We ran DFT (r2SCAN) on CoPtSn4 (space group P4/mmm, No. 123) and found that its shear modulus G is 39.3 GPa, its Young's modulus (Y) is 105 GPa, its ν is 0.34, its theoretical density is 9.64 g/cm3, its bulk modulus under hydrostatic loading is 106 GPa and its universal anisotropy factor AU is 0.08.
When BiMg2InO6 (space group R3, No. 146) is calculated with DFT (r2SCAN), the In quadrupolar coupling magnitude is 110 MHz and the frequency of the uppermost In NQR line is 18.4 MHz.
When Sr2CaSe3 (space group P-3m1, No. 164) is calculated with DFT (r2SCAN), the bulk modulus B0 is 47 GPa.
When a random alloy of NiZnP2O7 (space group C2/m) is calculated with r2SCAN+U, the site-averaged size of the atomic-sphere spin moment on nickel is 1.73 μ_B.